r²SCAN gives BaNa2P2 [I4/mmm] a cell volume V of 246.7 Å³ and a number of formula units Z of 2.
r²SCAN predicts that SnCu4Sb [R-3m] has a cell volume (hexagonal axes, Z = 3) of 302.0 Å³.
r2SCAN+rVV10 gives Li4I3Br [Pmn21] a unit cell volume (16 atoms) of 480.8 Å³.
r²SCAN gives Na4LiAgBi2 [P-6m2] a unit-cell volume (Z = 1) of 216.7 Å³ and a volume per atom of 27.09 Å³.
PBEsol gives PbAu2PAs [Amm2] a unit cell volume of 448.1 Å³, a number of atoms in the cell of 20 and a volume per atom of 22.40 Å³.
rigid-ion Morse (force field) gives Ge3SiO8 [P2/m] a cell volume V (12 atoms) of 109.6 Å³.
r²SCAN predicts that AlLiNa2As2 [Cmce] has a unit cell volume of 982.1 Å³ and a number of atoms in the cell of 48.
rSCAN gives LaLiSTe [P3m1] a unit cell volume of 118.9 Å³ and a number of formula units Z of 1.
PBEsol gives Bi4O3(BO3)2 [P21/c] a conventional cell volume (60 atoms) of 807.0 Å³ and a volume per atom of 13.45 Å³.
PBE predicts that Os4GeSi3 [R3] has a cell volume (hexagonal axes) of 338.6 Å³ and a number of formula units Z of 3.
AM05 gives ZnIr2V [P4/mmm] a volume of the conventional unit cell of 53.82 Å³ and a number of atoms in the cell of 4.
PET-OMAD-S+D3(BJ) (machine-learned potential) predicts that Al4In2P3As3 [Cm] has a unit cell volume of 541.3 Å³, a number of formula units Z of 2 and a volume per atom of 22.55 Å³.